Calculated properties

Formula & Symmetry & Case & Theory & Remark & Result & experiment \\
\hline
Fe4IrAl5 & P4/mmm & (110) surface, 6.1 Å film & PBEsol+DMFT & - & electronic heat capacity coefficient γ 127.6 mJ/(mol K²) & - \\
tetragonal Mo2Au & I4/mmm, no. 139 & at 5 GPa & PBEsol+DMFT & - & electronic heat capacity coefficient γ 5.679 mJ/(mol K²) & - \\
V7Fe & I4/mmm & - & r2SCAN & - & energy above hull 7 meV/atom; cohesive energy 4.71 eV/atom; states at Fermi level 1.04 per eV per atom; unenhanced Sommerfeld coefficient 19.68 mJ/(mol K²); density 6.67 g/cm³ & - \\
tetragonal La2AsP & P4/mmm, no. 123 & - & r2SCAN+rVV10 & - & energy above hull 7 meV/atom; cohesive energy 5.59 eV/atom; states at Fermi level 0.018 per eV per atom; unenhanced Sommerfeld coefficient 0.16 mJ/(mol K²); density 5.57 g/cm³ & - \\
La3GaO & Pm-3m & - & a learned potential, harmonic, at constant volume, without any electrons' part, on a structure that the potential relaxed and DFT didn't & - & harmonic heat capacity at 298 K by a learned potential 117.0 J/(mol K) & - \\
cubic Hf4Rh7Ge6 & Im-3m, no. 229 & - & r2SCAN & - & energy above hull 0.0 meV/atom; cohesive energy 5.97 eV/atom; states at Fermi level 0.30 per eV per atom; unenhanced Sommerfeld coefficient 11.9 mJ/(mol K²); density 11.61 g/cm³; formation energy with spin-orbit coupling -0.865 eV/atom & - \\
tetragonal YMg5 & P4/mmm, no. 123 & - & r2SCAN & - & energy above hull 25 meV/atom; cohesive energy 2.16 eV/atom; states at Fermi level 0.46 per eV per atom; unenhanced Sommerfeld coefficient 6.42 mJ/(mol K²); density 2.41 g/cm³ & - \\
orthorhombic Ti3VZn2 & Cmmm, no. 65 & - & r2SCAN & - & energy above hull 8 meV/atom; cohesive energy 3.78 eV/atom; states at Fermi level 0.53 per eV per atom; unenhanced Sommerfeld coefficient 7.50 mJ/(mol K²); density 5.79 g/cm³ & - \\
hexagonal ScSe & P63/mmc, no. 194 & - & r2SCAN & - & energy above hull 0.0 meV/atom; cohesive energy 5.11 eV/atom; states at Fermi level 0.45 per eV per atom; unenhanced Sommerfeld coefficient 2.10 mJ/(mol K²); density 5.05 g/cm³ & - \\
chalcopyrite CdGeP2 & I-42d, no. 122 & - & r2SCAN, quasi-harmonic to first order, at constant pressure, with the electrons' part, if any & - & heat capacity at constant pressure at 300 K by r2SCAN 89.6 J/(mol K) & - \\
chalcopyrite CdSiP2 & - & - & PET-OMAD-S (machine-learned potential) & - & mean linear thermal expansion coefficient at 300 K 2.660 10⁻⁶/K; mean Grüneisen parameter at 300 K 0.383; heat capacity at constant pressure at 300 K 85.64 J/(mol K); entropy at 298.15 K 109.20 J/(mol K) & linear thermal expansion coefficient = 11 10⁻⁶/K (along a, 300 to 570 K), standard entropy = 122.2 J/(mol K) \\
orthorhombic AgZnSb & Aem2, no. 39 & - & r2SCAN & - & energy above hull 76 meV/atom; cohesive energy 2.29 eV/atom; states at Fermi level 0.05 per eV per atom; unenhanced Sommerfeld coefficient 0.39 mJ/(mol K²); density 7.05 g/cm³; formation energy with spin-orbit coupling 0.010 eV/atom & - \\
Ti3CoZn & P21/m & - & r2SCAN & - & energy above hull 134 meV/atom; cohesive energy 4.19 eV/atom; states at Fermi level 0.63 per eV per atom; unenhanced Sommerfeld coefficient 7.35 mJ/(mol K²); density 5.82 g/cm³ & - \\
orthorhombic Sr2CaF6 & Immm, no. 71 & - & r2SCAN & - & isochoric heat capacity (50 K) 31.5 J/(mol K); isochoric heat capacity (100 K) 103.5 J/(mol K); isochoric heat capacity (200 K) 177.3 J/(mol K); isochoric heat capacity (298 K) 200.7 J/(mol K); isochoric heat capacity (600 K) 218.7 J/(mol K); isochoric heat capacity (1000 K) 222.3 J/(mol K) & - \\
monoclinic Bi2(SeO3)2(SeO4) & C2/c, no. 15 & - & r2SCAN+rVV10, harmonic, at constant volume & - & harmonic heat capacity at 298 K by r2SCAN 286 J/(mol K) & - \\
trigonal Al6As5N & P31m, no. 157 & - & PBEsol & - & mean linear thermal expansion coefficient at 300 K 3.752 10⁻⁶/K; mean Grüneisen parameter at 300 K 0.543; heat capacity at constant pressure at 300 K 255.6 J/(mol K); entropy at 298.15 K 303.2 J/(mol K) & - \\
tetragonal TiBi & P4/nmm, no. 129 & - & r2SCAN+rVV10 & - & energy above hull 37 meV/atom; cohesive energy 3.96 eV/atom; states at Fermi level 0.67 per eV per atom; unenhanced Sommerfeld coefficient 3.18 mJ/(mol K²); density 8.80 g/cm³; formation energy with spin-orbit coupling -0.204 eV/atom & - \\
amorphous (ZnO)0.718(In2O3)0.282 & - & - & r2SCAN+rVV10 & a learned potential made the glass & vibrational entropy at 300 K 2.81 k_B per atom; zero-point energy 57.9 meV/atom & - \\
tetragonal CeAg2Si2 & I4/mmm, no. 139 & - & r2SCAN & - & energy above hull 0.0 meV/atom; cohesive energy 4.26 eV/atom; states at Fermi level 0.28 per eV per atom; unenhanced Sommerfeld coefficient 3.35 mJ/(mol K²); density 7.10 g/cm³ & - \\
tetragonal YMn2Ga2C & P4/mmm, no. 123 & under uniaxial strain of -3% in the [100] direction & PBEsol+DMFT & - & electronic heat capacity coefficient γ 50.232 mJ/(mol K²) & - \\
tetragonal ZrTaN & P4/nmm, no. 129 & - & r2SCAN, quasi-harmonic to first order, at constant pressure, with the electrons' part, if any & - & heat capacity at constant pressure at 300 K by r2SCAN 65.1 J/(mol K) & - \\
Mg3Rh3Sn & R-3m & - & r2SCAN & - & energy above hull 7 meV/atom; cohesive energy 4.11 eV/atom; states at Fermi level 0.15 per eV per atom; unenhanced Sommerfeld coefficient 2.45 mJ/(mol K²); density 6.97 g/cm³; formation energy with spin-orbit coupling -0.576 eV/atom & - \\
double perovskite Sr2ZnUO6 & - & - & r2SCAN & - & isochoric heat capacity (50 K) 46 J/(mol K); isochoric heat capacity (100 K) 110 J/(mol K); isochoric heat capacity (200 K) 180 J/(mol K); isochoric heat capacity (298 K) 210 J/(mol K); isochoric heat capacity (600 K) 238 J/(mol K); isochoric heat capacity (1000 K) 245 J/(mol K) & - \\
orthorhombic BaAg2In4 & Cmmm, no. 65 & - & r2SCAN & - & energy above hull 92 meV/atom; cohesive energy 2.76 eV/atom; states at Fermi level 0.34 per eV per atom; unenhanced Sommerfeld coefficient 5.67 mJ/(mol K²); density 7.25 g/cm³ & - \\
Ca2PtIn6 & P-3m1 & - & r2SCAN & - & energy above hull 104 meV/atom; cohesive energy 3.19 eV/atom; states at Fermi level 0.43 per eV per atom; unenhanced Sommerfeld coefficient 9.09 mJ/(mol K²); density 7.18 g/cm³; formation energy with spin-orbit coupling -0.493 eV/atom & - \\
Mg2Rh4Ga3 & C2/m & - & r2SCAN & - & energy above hull 57 meV/atom; cohesive energy 4.41 eV/atom; states at Fermi level 0.29 per eV per atom; unenhanced Sommerfeld coefficient 6.12 mJ/(mol K²); density 8.40 g/cm³ & - \\
tetragonal Ta2Pd & I4/mcm, no. 140 & - & PBEsol+DMFT & - & electronic heat capacity coefficient γ 8.121 mJ/(mol K²) & - \\
CoMn & P3m1 & +2.4% biaxial strain in the (10-10) plane, other dimensions held & PBEsol+DMFT & - & electronic heat capacity coefficient γ 15.520 mJ/(mol K²) & - \\
rhombohedral Pb8Zn(BO3)6 & R-3, no. 148 & - & r2SCAN & - & isochoric heat capacity (50 K) 191 J/(mol K); isochoric heat capacity (100 K) 340 J/(mol K); isochoric heat capacity (200 K) 492 J/(mol K); isochoric heat capacity (298 K) 584 J/(mol K); isochoric heat capacity (600 K) 723 J/(mol K); isochoric heat capacity (1000 K) 782 J/(mol K) & - \\
ScCoSi3 & Cmmm & - & r2SCAN & - & energy above hull 19 meV/atom; cohesive energy 5.12 eV/atom; states at Fermi level 0.42 per eV per atom; unenhanced Sommerfeld coefficient 4.95 mJ/(mol K²); density 4.15 g/cm³ & - \\
orthorhombic LaNi2SbAs & Cmcm, no. 63 & - & PBEsol+DMFT & - & electronic heat capacity coefficient γ 5.570 mJ/(mol K²) & - \\
monoclinic Sr2IrGe2 & C2/m, no. 12 & - & r2SCAN & - & energy above hull 49 meV/atom; cohesive energy 4.35 eV/atom; states at Fermi level 0.51 per eV per atom; unenhanced Sommerfeld coefficient 6.00 mJ/(mol K²); density 6.83 g/cm³; formation energy with spin-orbit coupling -0.650 eV/atom & - \\